DFT results

BaZrS3 (P63/mmc); r²SCAN+U; net magnetisation per formula unit: 0.00 Bohr magnetons